{"formula": "CdI2-type nickel dioxide", "xc": "LDA", "unit-cell volume [Å³]": 26.74, "number of formula units Z": 1}
{"formula": "cubic copper(I) nitride", "xc": "BLYP", "unit-cell volume [Å³]": 58.42, "number of atoms in the cell": 4, "volume per atom [Å³]": 14.60}
{"formula": "tungsten trisulphide", "sg": "#129", "xc": "PBEsol", "unit-cell volume (Z = 2) [Å³]": 233.1, "volume per atom [Å³]": 29.13}
{"formula": "Ni2GaSi3", "sg": "C2221", "xc": "r2SCAN", "unit-cell volume (24 atoms) [Å³]": 311.5}
{"formula": "NiRu4Al5", "sg": "#123", "xc": "r2SCAN", "unit-cell volume (10 atoms) [Å³]": 130.0, "volume per atom [Å³]": 13.00}
{"formula": "Ba2Ni2O5", "sg": "#156", "xc": "r2SCAN+U", "unit-cell volume [Å³]": 274.5, "number of formula units Z": 2}
{"formula": "Y6BiP2S3", "sg": "#12", "xc": "r2SCAN", "unit-cell volume (Z = 2) [Å³]": 563.5}
{"formula": "ZrSc3Co8Al4", "sg": "Pm-3m", "xc": "PBEsol", "unit-cell volume (Z = 1) [Å³]": 208.2}
{"formula": "InSb3S6", "sg": "#36", "xc": "HSE06+D3", "unit-cell volume [Å³]": 1061, "number of formula units Z": 4}
{"formula": "Ba2MnTiO6", "sg": "#225", "xc": "r2SCAN+U", "unit-cell volume [Å³]": 492.8, "number of formula units Z": 4}
{"formula": "L12 FePd3", "sg": "#221", "xc": "revPBE", "unit-cell volume [Å³]": 60.07, "number of formula units Z": 1}
{"formula": "Zr3Au", "sg": "P4/mmm", "xc": "MS2", "unit-cell volume [Å³]": 84.79, "number of atoms in the cell": 4}
{"formula": "MgCdZnTe3", "sg": "#156", "xc": "PBE", "unit-cell volume [Å³]": 200.2, "number of formula units Z": 1}
{"formula": "CsLiCd3O4", "sg": "#8", "xc": "r2SCAN", "unit-cell volume (Z = 2) [Å³]": 287.7}
{"formula": "Lu2ZrF10", "sg": "C2/m", "xc": "r2SCAN", "unit-cell volume (Z = 2) [Å³]": 455.8}
{"formula": "PdTaBO6", "sg": "#33", "xc": "r2SCAN", "unit-cell volume (36 atoms) [Å³]": 364.3}
{"formula": "YAl5N6", "sg": "#10", "xc": "r2SCAN", "unit-cell volume [Å³]": 112.4, "number of atoms in the cell": 12}
{"formula": "Na2MoOCl5", "sg": "#107", "xc": "r2SCAN", "unit-cell volume [Å³]": 468.7, "number of formula units Z": 2, "volume per atom [Å³]": 26.04}
{"formula": "copper ditelluride", "sg": "#205", "xc": "r2SCAN", "unit-cell volume (Z = 4) [Å³]": 292.6}
{"formula": "Y2Cu2O5", "sg": "#33", "xc": "r2SCAN", "unit-cell volume (Z = 4) [Å³]": 471.6}
{"formula": "Mg3PtAg2", "sg": "#123", "xc": "r2SCAN", "unit-cell volume [Å³]": 103.0, "number of formula units Z": 1}
{"formula": "Zn3BeO4", "sg": "Pmn21", "xc": "HSE06", "unit-cell volume (16 atoms) [Å³]": 166.4}
{"formula": "ScTaN2O", "sg": "Cmmm", "xc": "r2SCAN", "unit-cell volume (Z = 4) [Å³]": 327.6}
{"formula": "Tl2MgUTe4", "sg": "#10", "xc": "r2SCAN+rVV10", "unit-cell volume (Z = 1) [Å³]": 265.4}